Er2CrS4 in Pca2_1, no. 29 by r²SCAN -> energy separation to the next valence band of the same spin 0.00 eV